monoclinic AlCuTeS (space group Cc, monoclinic)
functional: r²SCAN+rVV10
conventional cell volume: 355.2 Å³
number of formula units Z: 4